Calculated properties

compound & symmetry & case & functional & result \\
\hline
Pt₂Te₃ & R3̄m, #166 & - & r2SCAN & temperature coefficient of resistivity at room temperature 0.35 % per K; volume resistivity at 77 K 5.2 μΩ-cm; lowest 8 nm nanowire resistivity among the three axes at room temperature 44 μΩ-cm; 300 K current-weighted mean free path of conduction electrons 12 nm; Drude lifetime τD at room temperature 18 fs; electronic contribution to the thermal conductivity at room temperature (Wiedemann–Franz law) 27 W/(m K) \\
SrP & P6̄2m, #189 & - & r2SCAN & frequency of the lowest Γ-point optical mode (negative values denote imaginary frequencies) 104.7 cm-1; direction-averaged lattice contribution to the thermal conductivity at room temperature 5.101 W/(m K); κL perpendicular to c at room temperature 4.976 W/(m K); lattice contribution to the c-axis thermal conductivity at room temperature 5.353 W/(m K); orientation-averaged phonon thermal conductivity at room temperature for isotopically pure material 5.119 W/(m K) \\
LaCuTeS & P2₁/c, #14 & T = 300 K & r2SCAN & phonon thermal conductivity 1.8 W/(m K); lattice contribution to thermal conductivity in the isotopically pure limit 1.8 W/(m K); κL at 100 nm grain size 1.3 W/(m K); lattice thermal diffusivity 1.1 mm²/s; CV/V 1.67 MJ/(m³ K); anharmonic phonon line width in % of frequency (heat-capacity-weighted average) 2.3 \\
Sr₃V₂S₈ & R3̄m, #166 & - & r²SCAN shifted to the HSE06 gap & static index of refraction (electronic only) 2.66; optical dielectric constant 7.05; real part of the complex refractive index at 589 nm 3.43; long-wavelength birefringence 0.073; optical birefringence at 589 nm 0.547; lowest photon energy with direct absorption coefficient α_dir ≥ 1 μm⁻¹ 2.10 eV \\